With r2SCAN meta-GGA, we obtain for Fe3Al3Sn2 (P-1) a net moment per formula unit of 0.00 μB.